Compound; Symmetry; Method; Result
Cs11La13N2Se18S5; Pm; DFT-r2SCAN; "unit-cell volume 1679 Å³; number of formula units Z 1; volume per atom 34.26 Å³"
Mg3Hg4Se2Te5; R3m; SevenNet-0 (machine-learned potential); unit-cell volume (hexagonal axes, Z = 3) 1411 Å³
Hf4SnPN2; P-6m2; DFT-PBEsol; unit-cell volume (8 atoms) 122.5 Å³
LiHgMoF6; P-31c; r²SCAN+U; "unit-cell volume 240.5 Å³; number of formula units Z 2"
Sc3Zr2N4; R-3m; DFT-r2SCAN; "unit-cell volume (hexagonal axes) 355.9 Å³; number of atoms in the cell 27"
InGaAl2Sb4; Amm2; PET-OMat-S (machine-learned potential); "unit-cell volume 507.4 Å³; number of formula units Z 2"
MgZrO3 (magnesium zirconium trioxide); I4/mcm; rVV10; "unit-cell volume 256.7 Å³; number of atoms in the cell 20; volume per atom 12.84 Å³"
Mg2ZrCu; I4/mmm; EAM (force field); "unit-cell volume (16 atoms) 302.1 Å³; volume per atom 18.88 Å³"